Computed values

Calculations on Pb3GeSe4 in P4/mmm with r2SCAN meta-GGA yield a cell volume V (8 atoms) of 223.1 Å³ and a volume per atom of 27.89 Å³.
With DFT (PBE), we obtain for Ba2ZrTiO6 in P4mm a cell volume V of 143.4 Å³ and a number of atoms in the cell of 10.
Calculations on Ta4Mo3Te14 in P-62c with r²SCAN+rVV10 yield a cell volume V of 1156 Å³ and a number of formula units Z of 2.
With HSE06 hybrid DFT, we obtain for Ba₂LaAlO₅ in I4/mcm a cell volume V (36 atoms) of 557.6 Å³.